Formula	Space group	Functional	Isochoric heat capacity (50 K) [J/(mol K)]	Isochoric heat capacity (100 K) [J/(mol K)]	Isochoric heat capacity (200 K) [J/(mol K)]	Isochoric heat capacity (298 K) [J/(mol K)]	Isochoric heat capacity (600 K) [J/(mol K)]	Isochoric heat capacity (1000 K) [J/(mol K)]	experimental value
MgHg₂Se₂S	No. 36	r2SCAN+rVV10	62.4	101.4	132.0	141.0	147.6	148.8	-
MnCo₄Al₅	No. 123	r2SCAN	17	87	181	214	240	246	-
sodium aluminum hydroxycarbonate (NaAl(CO3)(OH)2)	No. 74	r2SCAN	17	52	103	138	193	218	heat capacity = 142.59 J/(mol K) (dawsonite, 298.15 K)
MgTe₂O₅	No. 60	r2SCAN	30.4	72.8	127.2	156.0	185.6	194.4	-